{"formula": "rhombohedral Cs3Tb2Br9", "sg": "R-3c, No. 167", "xc": "r²SCAN+rVV10", "B/G": 2.07, "longitudinal elastic wave velocity (vl) [km/s]": 2.38, "transverse sound velocity [km/s]": 1.29, "average sound velocity [km/s]": 1.44, "Debye temperature [K]": 130, "minimum lattice thermal conductivity κ_min [W m-1 K-1]": 0.25}
{"formula": "Sc4SiSe2S", "sg": "Cmmm", "xc": "DFT-LDA", "calculated bandgap energy [eV]": 0.00}
{"formula": "tetragonal Sc10C3Bi4", "sg": "I4/mmm, No. 139", "xc": "r2SCAN meta-GGA", "(ρλ)_max (worst transport axis) [×10⁻¹⁶ Ω m²]": 52.2}
{"formula": "rhombohedral TiSn2S6", "sg": "R-3, No. 148", "case": "2D slab, 1 layer thick", "xc": "HSE06+D3", "cleavage energy [J m-2]": 0.22}